Calculated properties

Compound; Space group; System; Method; Remark; Result; experiment
Hf7ZrO16; P1; (001) surface, ending in 2 O over 2 O and HfZr, from the bulk band edges; DFT-r2SCAN; -; surface IP 8.0 eV; -
potassium hexahydroxoplumbate(IV); R-3; (0001) surface, 3 H termination above 3 O, from the bulk band edges; DFT-r2SCAN; -; surface IP 5.6 eV; -
silver pyrosulfate(010); P-1; O termination above O, from the bulk band edges; DFT-r2SCAN; -; surface IP 7.3 eV; -
Bi2MgCs4(0001); R-3m; -; DFT-r2SCAN; -; surface IP 2.4 eV; -
tristrontium aluminate(101); I4/mmm; AlO termination above O, from the bulk band edges; DFT-r2SCAN; -; surface IP 4.3 eV; -
Zn2OS; I-42d; (110) surface, ending in Zn over OS, from the bulk band edges; DFT-r2SCAN; -; surface IP 6.2 eV; -
potassium hexafluoroarsenate(10-11); R-3m; half a plane of K termination above 2 F, from the bulk band edges; DFT-r2SCAN; -; surface IP 8.1 eV; -
Fe2Se3S(001); Pm; S termination above Fe, from the bulk band edges; DFT-r2SCAN; -; surface IP 5.1 eV; -
barium phosphide(001); I-42d; 2 Ba termination above 2 P, from the bulk band edges; r2SCAN+rVV10; -; surface IP 2.8 eV; -
cubic lithium zinc antimonide(110); -; -; DFT-r2SCAN; -; surface IP 4.0 eV; -
SnCdSeTe; -; isolated sheet, ε_biax = -1% in plane; WC; doubtful; IP 4.7 eV; -
YLa3O6(21-34); R-3; LaO termination above LaO and La2Y2O8, from the bulk band edges; DFT-r2SCAN; -; surface IP 4.8 eV; -
C9H4FeN2O4(10-3); P21/c; O (out of ON) termination above H, C (out of FeC2ON), half a plane of C4O2H2, FeCON (out of FeC2ON), C2OH, ON, C6H2, N (out of ON) and C2OH, from the bulk band edges; DFT-HSE06; -; surface IP 6.3 eV; -
wurtzite InSb; P63mc; (21-30) surface, ending in InSb over InSb, from the bulk band edges; r2SCAN+rVV10; -; surface IP 4.6 eV; InSb (F-43m): surface ionisation energy 4.77 eV
SbAs3Se6; P21/m; (10-1) surface, ending in Se over As, Se and As, from the bulk band edges; r2SCAN+rVV10; -; surface IP 5.2 eV; -
RhCaSr3O6(10-11); R-3c; Sr termination above O, from the bulk band edges; DFT-r2SCAN; -; surface IP 3.2 eV; -
CuSbTe(100); Pnma; -; DFT-r2SCAN; -; surface IP 4.3 eV; -
Cd2MgTe3(101); Cc; Cd2MgTe3 termination above Cd2MgTe3, from the bulk band edges; DFT-HSE06; -; surface IP 6.0 eV; -
Zn2PN3(010); Cmc21; N termination above Zn2P, from the bulk band edges; DFT-HSE06; -; surface IP 6.2 eV; -
W2InScO8(10-12); P-3m1; half a plane of O termination above O, from the bulk band edges; r2SCAN+U; -; surface IP 6.9 eV; -
NaKTeBr6(11-20); P312; 7.3-Å-thick slab; HISS; -; surface IP 7.5 eV; -
HgCdSe2(010); Cm; 4.3-Å-thick slab; HISS; -; surface IP 6.3 eV; -
Ge4Se3S(010); Pmn21; Ge2Se2 termination above Ge2SeS, from the bulk band edges; DFT-HSE06; -; surface IP 4.6 eV; -
cesium hexafluorobromate(11-20); R-3; F termination above F and F, from the bulk band edges; DFT-HSE06; -; surface IP 8.9 eV; -
defect chalcopyrite zinc aluminum telluride(110); -; half a plane of AlTe2 termination above Te, from the bulk band edges; r2SCAN+rVV10; -; surface IP 6.0 eV; -
Co2TeO3F2(010); Pnma; half a plane of TeO termination above O, from the bulk band edges; r2SCAN+U; -; surface IP 5.8 eV; -
C3NH5Br; -; isolated sheet; GAM; -; IP 6.6 eV; -
SnScAgS4(110); Imma; half a plane of Ag termination above 2 S, from the bulk band edges; DFT-HSE06; -; surface IP 6.2 eV; -
BaZnBO3F(11-20); P-6; O termination above O and BaZnBF, from the bulk band edges; DFT-HSE06; -; surface IP 7.5 eV; -
cubic pyrochlore terbium pyrogermanate(211); -; -; DFT-r2SCAN; 4f levels left out; surface IP 5.8 eV; -
K3CO3F(11-20); R-3c; 2 K termination above O, from the bulk band edges; DFT-r2SCAN; -; surface IP 3.8 eV; -
Cu2SiS3(110); Cmc21; CuSiS2 termination above Cu2S2, from the bulk band edges; DFT-HSE06; -; surface IP 6.0 eV; -